Calculated properties

According to SCAN, diamond cubic Si has a cell volume V of 160.5 Å³ and a number of atoms in the cell of 8.
According to r²SCAN, Ca2AgAu [#225] has a cell volume V of 387.0 Å³ and a number of formula units Z of 4.
At the MS0 level, MgTi3N [#221] shows a cell volume V (Z = 1) of 73.22 Å³.
According to r²SCAN, Rb9ScRh8Sn12O42 [#2] has a cell volume V of 1205 Å³, a number of formula units Z of 1 and a volume per atom of 16.74 Å³.
At the r2SCAN+rVV10 level, Li2F [#166] shows a cell volume V (hexagonal axes) of 105.5 Å³, a number of formula units Z of 3 and a volume per atom of 11.72 Å³.
At the SevenNet-l3i5 (machine-learned potential) level, CdZn4SeTe4 [#44] shows a cell volume V of 591.5 Å³, a number of formula units Z of 2 and a volume per atom of 29.57 Å³.
At the GFN1-xTB (tight binding) level, NbWS4 [P2/m] shows a cell volume V (6 atoms) of 97.93 Å³.
At the PBEsol level, Al3BN3P [P3m1] shows a cell volume V (8 atoms) of 87.48 Å³.
According to HSE06, Sr3Ga2Ge4O14 [C2] has a cell volume V of 604.4 Å³ and a number of formula units Z of 2.
According to PET-MAD-S 1.6 (machine-learned potential), Sn4CuAu3 [#164] has a cell volume V (8 atoms) of 174.8 Å³.
At the mBEEF level, Hf4NbVGe4 [#83] shows a cell volume V (10 atoms) of 172.2 Å³ and a volume per atom of 17.22 Å³.
At the SevenNet-l3i5 (machine-learned potential) level, MgZn2S3 [#156] shows a cell volume V (Z = 2) of 254.3 Å³ and a volume per atom of 21.19 Å³.
According to r2SCAN+rVV10, HgZnGa2As2Se2 [#6] has a cell volume V of 191.0 Å³ and a number of formula units Z of 1.
At the PBEsol level, YInW2O8 [P-3m1] shows a cell volume V (12 atoms) of 229.0 Å³.
According to rigid-ion Morse (force field), Mg2ZnO3 [#139] has a cell volume V (12 atoms) of 112.4 Å³.
At the r²SCAN level, Rb3KCa2Pb2 [#6] shows a cell volume V (8 atoms) of 417.5 Å³.